compound & symmetry & theory & result \\
\hline
MgCs₂Po₂ & #72 & r2SCAN shifted to the HSE06 gap + spin-orbit coupling & n∞ 2.24; high-frequency dielectric constant ε∞ 5.02; refractive index at a wavelength of 589 nm 2.60; birefringence Δn at long wavelengths 0.080; birefringence at 589 nm 0.123; E_onset (direct absorption, α = 1/μm) 2.03 eV \\
PtSnS4 & C2/m & r2SCAN+rVV10 shifted to the HSE06 gap & n∞ 3.05; high-frequency dielectric constant ε∞ 9.31; refractive index at a wavelength of 589 nm 3.57; birefringence Δn at long wavelengths 0.322; birefringence at 589 nm 0.494; E_onset (direct absorption, α = 1/μm) 2.38 eV \\
plutonium titanium oxide (PuTi₂O₆) & #12 & r2SCAN shifted to the HSE06 gap & n∞ 2.20; high-frequency dielectric constant ε∞ 4.83; refractive index at a wavelength of 589 nm 2.27; birefringence Δn at long wavelengths 0.034; birefringence at 589 nm 0.034; Abbe number (νd) 23 \\
KBaPSe4 & Pnma & r2SCAN+rVV10 shifted to the HSE06 gap & n∞ 2.22; high-frequency dielectric constant ε∞ 4.91; refractive index at a wavelength of 589 nm 2.36; birefringence Δn at long wavelengths 0.075; birefringence at 589 nm 0.166; E_onset (direct absorption, α = 1/μm) 2.42 eV \\
SrMnB2O5 & Pbca & r2SCAN+U shifted to the HSE06 gap & n∞ 1.71; high-frequency dielectric constant ε∞ 2.94; refractive index at a wavelength of 589 nm 1.73; birefringence Δn at long wavelengths 0.037; birefringence at 589 nm 0.038; Abbe number (νd) 58 \\
K2PtNp3O12 & R-3m & r2SCAN shifted to the HSE06 gap & n∞ 2.19; high-frequency dielectric constant ε∞ 4.80; refractive index at a wavelength of 589 nm 2.32; birefringence Δn at long wavelengths 0.089; birefringence at 589 nm 0.102; E_onset (direct absorption, α = 1/μm) 2.97 eV \\
rubidium sodium cerium sulfide (RbNaCeS₃) & #11 & r2SCAN+rVV10 shifted to the HSE06 gap & n∞ 2.26; high-frequency dielectric constant ε∞ 5.09; refractive index at a wavelength of 589 nm 2.53; birefringence Δn at long wavelengths 0.210; birefringence at 589 nm 0.329; E_onset (direct absorption, α = 1/μm) 2.45 eV \\
lanthanum bismuth titanium oxide (LaBi₇Ti₆O₂₄) & #1 & r2SCAN shifted to the HSE06 gap + spin-orbit coupling & n∞ 2.38; high-frequency dielectric constant ε∞ 5.66; refractive index at a wavelength of 589 nm 2.47; birefringence Δn at long wavelengths 0.059; birefringence at 589 nm 0.071; Abbe number (νd) 21 \\
KSeF6 & R-3m & r2SCAN shifted to the HSE06 gap & n∞ 1.62; high-frequency dielectric constant ε∞ 2.61; refractive index at a wavelength of 589 nm 0.91; birefringence Δn at long wavelengths 0.061; birefringence at 589 nm 0.655; E_onset (direct absorption, α = 1/μm) 1.77 eV \\
MgRbAsCl₆ & #149 & r2SCAN+rVV10 shifted to the HSE06 gap & n∞ 1.85; high-frequency dielectric constant ε∞ 3.43; refractive index at a wavelength of 589 nm 1.92; birefringence Δn at long wavelengths 0.025; birefringence at 589 nm 0.031; Abbe number (νd) 19 \\
potassium lithium scandium sulfide (KLi₂Sc₃S₆) & #12 & r2SCAN shifted to the HSE06 gap & n∞ 2.35; high-frequency dielectric constant ε∞ 5.51; refractive index at a wavelength of 589 nm 2.49; birefringence Δn at long wavelengths 0.153; birefringence at 589 nm 0.209; Abbe number (νd) 12 \\
palladium vanadium sulfide (Pd₃V₂S₈) & #55 & r2SCAN shifted to the HSE06 gap & n∞ 3.75; high-frequency dielectric constant ε∞ 14.1; refractive index at a wavelength of 589 nm 4.01; birefringence Δn at long wavelengths 0.228; birefringence at 589 nm 0.547; E_onset (direct absorption, α = 1/μm) 1.15 eV \\
MgXe₂F₁₆As₂ & #55 & r2SCAN+rVV10 shifted to the HSE06 gap & n∞ 1.49; high-frequency dielectric constant ε∞ 2.23; refractive index at a wavelength of 589 nm 1.51; birefringence Δn at long wavelengths 0.166; birefringence at 589 nm 0.179; Abbe number (νd) 51 \\
Li3TaO4 & C2/m & r2SCAN shifted to the HSE06 gap & n∞ 1.94; high-frequency dielectric constant ε∞ 3.76; refractive index at a wavelength of 589 nm 1.98; birefringence Δn at long wavelengths 0.199; birefringence at 589 nm 0.216; Abbe number (νd) 36 \\
lanthanum bismuth vanadium oxide (LaBiV₂O₈) & #119 & r2SCAN shifted to the HSE06 gap & n∞ 2.13; high-frequency dielectric constant ε∞ 4.56; refractive index at a wavelength of 589 nm 2.20; birefringence Δn at long wavelengths 0.202; birefringence at 589 nm 0.225; Abbe number (νd) 23 \\
InCrS3 & Cmc21 & r2SCAN+rVV10 shifted to the HSE06 gap & n∞ 2.78; high-frequency dielectric constant ε∞ 7.74; refractive index at a wavelength of 589 nm 3.16; birefringence Δn at long wavelengths 0.273; birefringence at 589 nm 0.417; E_onset (direct absorption, α = 1/μm) 2.30 eV \\
CrTe₂I & #12 & r2SCAN+rVV10 shifted to the HSE06 gap & n∞ 3.38; high-frequency dielectric constant ε∞ 11.4; refractive index at a wavelength of 589 nm 3.52; birefringence Δn at long wavelengths 0.642; birefringence at 589 nm 1.060; E_onset (direct absorption, α = 1/μm) 1.18 eV \\
RbZnCl3 & Cmc21 & r2SCAN+rVV10 shifted to the HSE06 gap & n∞ 1.68; high-frequency dielectric constant ε∞ 2.81; refractive index at a wavelength of 589 nm 1.70; birefringence Δn at long wavelengths 0.033; birefringence at 589 nm 0.036; Abbe number (νd) 46 \\
Na₈CmSi₆O₁₈ & #166 & r2SCAN shifted to the HSE06 gap & n∞ 1.67; high-frequency dielectric constant ε∞ 2.80; refractive index at a wavelength of 589 nm 2.16; birefringence Δn at long wavelengths 0.049; birefringence at 589 nm 0.557; E_onset (direct absorption, α = 1/μm) 1.99 eV \\
PbTl₂SiTe₄ & #121 & r2SCAN+rVV10 shifted to the HSE06 gap & n∞ 3.44; high-frequency dielectric constant ε∞ 11.9; refractive index at a wavelength of 589 nm 4.59; birefringence Δn at long wavelengths 0.319; birefringence at 589 nm 1.010; E_onset (direct absorption, α = 1/μm) 1.41 eV \\
Ba8Cr3N8 & C2/m & r2SCAN shifted to the HSE06 gap & n∞ 3.63; high-frequency dielectric constant ε∞ 13.2; refractive index at a wavelength of 589 nm 2.83; birefringence Δn at long wavelengths 0.585; birefringence at 589 nm 0.385; E_onset (direct absorption, α = 1/μm) 0.37 eV \\
YErO₂Br₂ & #99 & r2SCAN+rVV10 shifted to the HSE06 gap & n∞ 1.98; high-frequency dielectric constant ε∞ 3.93; refractive index at a wavelength of 589 nm 2.02; birefringence Δn at long wavelengths 0.095; birefringence at 589 nm 0.103; Abbe number (νd) 38 \\
Li-Zr-Ni-Al compound LiZrNiAl & #216 & r2SCAN shifted to the HSE06 gap & n∞ 4.57; high-frequency dielectric constant ε∞ 20.9; refractive index at a wavelength of 589 nm 4.08; E_onset (direct absorption, α = 1/μm) 1.31 eV; calculated blueshift of the absorption onset from the bandgap 0.22 eV; E_onset (direct absorption, α = 10/μm) 1.49 eV \\
lead gallium protactinium bromide (PbGa₂PaBr₈) & #10 & r2SCAN+rVV10 shifted to the HSE06 gap & n∞ 1.97; high-frequency dielectric constant ε∞ 3.89; refractive index at a wavelength of 589 nm 2.03; birefringence Δn at long wavelengths 0.116; birefringence at 589 nm 0.132; Abbe number (νd) 22 \\
yttrium tin fluoride (YSnF₇) & #14 & r2SCAN shifted to the HSE06 gap & n∞ 1.46; high-frequency dielectric constant ε∞ 2.12; refractive index at a wavelength of 589 nm 1.46; birefringence Δn at long wavelengths 0.010; birefringence at 589 nm 0.010; Abbe number (νd) 90 \\
Fr₃VCl₆·4H₂O & #71 & r2SCAN+U shifted to the HSE06 gap & n∞ 1.59; high-frequency dielectric constant ε∞ 2.51; refractive index at a wavelength of 589 nm 1.60; birefringence Δn at long wavelengths 0.043; birefringence at 589 nm 0.045; Abbe number (νd) 51 \\
Sr₂SeS & #123 & r2SCAN+rVV10 shifted to the HSE06 gap & n∞ 2.13; high-frequency dielectric constant ε∞ 4.52; refractive index at a wavelength of 589 nm 2.22; birefringence Δn at long wavelengths 0.002; birefringence at 589 nm 0.002; Abbe number (νd) 16 \\
CuZn4(TeO3)4Cl2 & P-1 & r2SCAN shifted to the HSE06 gap & n∞ 1.87; high-frequency dielectric constant ε∞ 3.49; refractive index at a wavelength of 589 nm 1.90; birefringence Δn at long wavelengths 0.097; birefringence at 589 nm 0.107; Abbe number (νd) 35 \\
cesium copper mercury fluoride (Cs₂CuHgF₆) & #139 & r2SCAN shifted to the HSE06 gap & n∞ 1.62; high-frequency dielectric constant ε∞ 2.61; refractive index at a wavelength of 589 nm 1.64; birefringence Δn at long wavelengths 0.033; birefringence at 589 nm 0.039; Abbe number (νd) 41 \\
cesium copper neptunium sulfide (CsCuNpS₃) & #63 & r2SCAN+rVV10 shifted to the HSE06 gap & n∞ 2.41; high-frequency dielectric constant ε∞ 5.81; refractive index at a wavelength of 589 nm 2.76; birefringence Δn at long wavelengths 0.366; birefringence at 589 nm 0.694; E_onset (direct absorption, α = 1/μm) 2.21 eV \\
FeNbO4 & C2/m & r2SCAN+U shifted to the HSE06 gap & n∞ 2.15; high-frequency dielectric constant ε∞ 4.62; refractive index at a wavelength of 589 nm 2.23; birefringence Δn at long wavelengths 0.069; birefringence at 589 nm 0.078; Abbe number (νd) 19 \\
potassium thallium scandium sulfide (KTlSc₂S₄) & #187 & r2SCAN shifted to the HSE06 gap & n∞ 2.48; high-frequency dielectric constant ε∞ 6.16; refractive index at a wavelength of 589 nm 2.65; birefringence Δn at long wavelengths 0.012; birefringence at 589 nm 0.023; E_onset (direct absorption, α = 1/μm) 3.39 eV \\